Computed values

Q: What does r2SCAN+rVV10 give for ZnBeTe₂ (I-42d) (at 300 kelvin)?
A: The median phonon MFP for thermal transport is 200 nm, the v_median of heat-carrying phonons is 2.2 km/s and the thermal-conductivity-weighted median phonon lifetime is 93 ps.